DFT results

Compound & Space group & Method & Remark & Result & measured \\
\hline
WRh2 & I41/amd & HSE06 hybrid DFT & doubtful: it includes the strain energy of another functional's geometry & heat of formation -0.3 eV/atom & - \\
Sc3RuZn8 & R3m & r2SCAN meta-GGA & - & Sc 3d projected DOS at the Fermi level (states/eV per Sc atom) 0.96; Ru 4d projected DOS at the Fermi level (states/eV per Ru atom) 0.56; Zn 3d projected DOS at the Fermi level (states/eV per Zn atom) 0.011 & - \\
wurtzite GaN & - & r2SCAN meta-GGA & - & E above hull 0.0 meV per atom; cohesive energy per atom 4.47 eV/atom; density 6.11 g/cm3 & cohesive energy 4.48 eV per atom, density 6.095 g/cm³ \\
NbTaC & No. 62 & r2SCAN meta-GGA & - & C44 98.4 GPa; C55 157 GPa; C66 135 GPa & - \\
SrTm2O4 & Pnma & r2SCAN meta-GGA & - & root-mean-square displacement of oxygen atoms along a at 298 K 0.081 Å; rms displacement u_rms of O along [010] at T = 298 K 0.071 Å; rms displacement of O along c at 298 K 0.077 Å & - \\
PbSn(PO4)2 & P21/c & r2SCAN meta-GGA & - & C11 112 GPa; C12 29.5 GPa; C13 39.5 GPa; C22 84.7 GPa; C23 61.5 GPa; C33 142 GPa & - \\
Au(001)/O-terminated PtCoO₂(0001) stack & - & r2SCAN+rVV10 & - & W_sep 1.94 J m⁻²; Wad (capped at 2γ_metal) 1.94 J m⁻²; contact angle 67 degrees; interlayer distance at the interface 2.16 Å & - \\
MnBeKS₃ & No. 63 & r2SCAN meta-GGA & - & number of electrons in occupied 3p states per K atom 6.0; DOS-weighted average of E − E_VBM over occupied K 3p states -13.95 eV; number of electrons in occupied 3d states per Mn atom 5.2; DOS-weighted average of E − E_VBM over occupied Mn 3d states -3.17 eV; number of electrons in occupied 3p states per S atom 4.8; DOS-weighted average of E − E_VBM over occupied S 3p states -2.89 eV & - \\